Computed values

With Boltzmann equation in PET-OMat, on a structure that the potential relaxed and DFT didn't, we obtain for AcN (space group P63mc) (temperature: 300) a relative weight of the Wigner coherence term in κ_lat at room temperature (BTE with an ML interatomic potential) of 0.23 %, a MLIP-BTE ratio of four-phonon to total scattering for heat-conducting modes at room temperature of 8.2 %, a mean free path above which phonons carry half of the heat at room temperature (Boltzmann transport, machine-learned potential) of 69.3 nm, an a-axis lattice thermal conductivity at room temperature (BTE, machine-learned potential) of 24.93 W/m·K, a BTE-calculated LTC along the b axis at room temperature using a machine-learning force field (MLFF) of 24.93 W/m·K and a c-axis κ_lat at room temperature from Boltzmann transport with a machine-learned force field of 31.69 W/m·K.
Calculations on Zn2SbI (space group #33) (temperature: 300) with Boltzmann equation in PET-MAD, on a structure that the potential relaxed and DFT didn't yield a relative weight of the Wigner coherence term in κ_lat at room temperature (BTE with an ML interatomic potential) of 24.00 %, a MLIP-BTE ratio of four-phonon to total scattering for heat-conducting modes at room temperature of 14.0 %, a mean free path above which phonons carry half of the heat at room temperature (Boltzmann transport, machine-learned potential) of 15.7 nm, an a-axis lattice thermal conductivity at room temperature (BTE, machine-learned potential) of 0.59 W/m·K, a BTE-calculated LTC along the b axis at room temperature using a machine-learning force field (MLFF) of 0.71 W/m·K and a c-axis κ_lat at room temperature from Boltzmann transport with a machine-learned force field of 0.63 W/m·K.
Calculations on BaV2P2O8 (space group #148) (temperature: 300) with Boltzmann equation in PET-OMat, on a structure that the potential relaxed and DFT didn't yield a relative weight of the Wigner coherence term in κ_lat at room temperature (BTE with an ML interatomic potential) of 14.25 %, a MLIP-BTE ratio of four-phonon to total scattering for heat-conducting modes at room temperature of 11.2 %, a mean free path above which phonons carry half of the heat at room temperature (Boltzmann transport, machine-learned potential) of 4.4 nm, an a-axis lattice thermal conductivity at room temperature (BTE, machine-learned potential) of 2.72 W/m·K, a BTE-calculated LTC along the b axis at room temperature using a machine-learning force field (MLFF) of 2.72 W/m·K and a c-axis κ_lat at room temperature from Boltzmann transport with a machine-learned force field of 1.03 W/m·K.
Calculations on MgMoO4 (space group P21/c) (temperature: 300) with Boltzmann equation in PET-MAD, on a structure that the potential relaxed and DFT didn't yield a relative weight of the Wigner coherence term in κ_lat at room temperature (BTE with an ML interatomic potential) of 68.90 %, a MLIP-BTE ratio of four-phonon to total scattering for heat-conducting modes at room temperature of 21.6 %, a mean free path above which phonons carry half of the heat at room temperature (Boltzmann transport, machine-learned potential) of 2.1 nm, an a-axis lattice thermal conductivity at room temperature (BTE, machine-learned potential) of 0.88 W/m·K, a BTE-calculated LTC along the b axis at room temperature using a machine-learning force field (MLFF) of 0.79 W/m·K and a c-axis κ_lat at room temperature from Boltzmann transport with a machine-learned force field of 0.92 W/m·K.
With Boltzmann equation in PET-MAD, on a structure that the potential relaxed and DFT didn't, we obtain for ordered Co2Sn1.5Ge1.5Te3 (space group #148) (temperature: 300) a relative weight of the Wigner coherence term in κ_lat at room temperature (BTE with an ML interatomic potential) of 6.33 %, a MLIP-BTE ratio of four-phonon to total scattering for heat-conducting modes at room temperature of 4.8 %, a mean free path above which phonons carry half of the heat at room temperature (Boltzmann transport, machine-learned potential) of 80.2 nm, an a-axis lattice thermal conductivity at room temperature (BTE, machine-learned potential) of 2.80 W/m·K, a BTE-calculated LTC along the b axis at room temperature using a machine-learning force field (MLFF) of 2.80 W/m·K and a c-axis κ_lat at room temperature from Boltzmann transport with a machine-learned force field of 3.38 W/m·K.
Calculations on BiAuS2 (space group #12) (temperature: 300) with Boltzmann equation in PET-MAD, on a structure that the potential relaxed and DFT didn't yield a relative weight of the Wigner coherence term in κ_lat at room temperature (BTE with an ML interatomic potential) of 16.05 %, a MLIP-BTE ratio of four-phonon to total scattering for heat-conducting modes at room temperature of 14.9 %, a mean free path above which phonons carry half of the heat at room temperature (Boltzmann transport, machine-learned potential) of 6.3 nm, an a-axis lattice thermal conductivity at room temperature (BTE, machine-learned potential) of 0.71 W/m·K, a BTE-calculated LTC along the b axis at room temperature using a machine-learning force field (MLFF) of 1.13 W/m·K and a c-axis κ_lat at room temperature from Boltzmann transport with a machine-learned force field of 0.71 W/m·K.
Calculations on Mg4NiO6 (space group P3112) (temperature: 300) with Boltzmann equation in PET-OMat, on a structure that the potential relaxed and DFT didn't yield a relative weight of the Wigner coherence term in κ_lat at room temperature (BTE with an ML interatomic potential) of 17.24 %, a MLIP-BTE ratio of four-phonon to total scattering for heat-conducting modes at room temperature of 7.5 %, a mean free path above which phonons carry half of the heat at room temperature (Boltzmann transport, machine-learned potential) of 16.2 nm, an a-axis lattice thermal conductivity at room temperature (BTE, machine-learned potential) of 5.37 W/m·K, a BTE-calculated LTC along the b axis at room temperature using a machine-learning force field (MLFF) of 5.37 W/m·K and a c-axis κ_lat at room temperature from Boltzmann transport with a machine-learned force field of 4.36 W/m·K.